Simulation summary

Compound, Space group, Method, Result
VFeB2, Pmma, DFT-r2SCAN, unit cell volume 68.64 Å³; number of formula units Z 2; volume per atom 8.580 Å³
beta-copper(I) chloride, -, RPBE, volume of the unit cell (4 atoms) 87.80 Å³
HfTiAu2, P4mm, DFT-r2SCAN, unit cell volume 72.27 Å³; number of formula units Z 1; volume per atom 18.07 Å³
SrRh2Ga3, Cmcm, DFT-r2SCAN, volume of the unit cell (Z = 4) 447.6 Å³; volume per atom 18.65 Å³
Na2CaSiSe4, I-42m, PET-OMat-S (machine-learned potential), unit cell volume 433.9 Å³; number of atoms in the cell 16
MnTcO3, C2/c, r2SCAN+U, volume of the unit cell (Z = 16) 919.2 Å³; volume per atom 11.49 Å³
LiBeAl3Si33C36, Cm, r2SCANh, unit cell volume 1516 Å³; number of formula units Z 2
PdAsS, P213, DFT-PBE, volume of the unit cell (12 atoms) 218.4 Å³
Au3Cu5, Cmmm, DFT-HSE06, unit cell volume 226.5 Å³; number of atoms in the cell 16
D019 trititanium aluminide, -, DFT-PBEsol, volume of the unit cell (Z = 2) 129.0 Å³
In3AlN2P2, Amm2, r2SCAN+rVV10+SOC, cell volume V 297.2 Å³; number of formula units Z 2
KNi4Te2Se, P4/mmm, DFT-r2SCAN, unit cell volume 160.4 Å³; number of atoms in the cell 8
TiSn3O8, I-42m, PBE+SOC, unit cell volume 275.3 Å³; number of formula units Z 2; volume per atom 11.47 Å³
Nb2CO, R-3m, DFT-PBEsol, "unit-cell volume (hexagonal axes, Z = 3) 135.6 Å³; volume per atom 11.30 Å³"
D022 TaNi3, -, SevenNet-l3i5 (machine-learned potential), cell volume V 98.81 Å³; number of formula units Z 2; volume per atom 12.35 Å³
C8H14CuN4O6, P21, r2SCAN+rVV10, volume of the conventional unit cell 551.1 Å³; number of atoms in the cell 66